{"compound": "HfZrSn₂Te₈", "space_group": "I-4m2", "method": "GAM", "cell volume [Å³]": 885.0, "number of formula units Z": 2, "volume per atom [Å³]": 36.87}